At the r²SCAN+U level, LiCuMn2O6 (Cm, no. 8) shows an electron effective mass along b of 1.2 m₀ and an effective mass of electrons along the crystallographic a axis of 1.3 m₀.

At the r²SCAN with HSE06 band edges level, O-site N (N(O)) in tetragonal Er2Ge2O7 (8b (0.06, 0.66, 0.18)) shows a number of unpaired electrons per defect of charge +3 of 0.00, a number of unpaired electrons per defect of charge +2 of 1, a number of unpaired electrons per defect of charge +1 of 0.00, a number of unpaired electrons per defect of charge 0 of 1 and a number of unpaired electrons per defect of charge -1 of 0.00.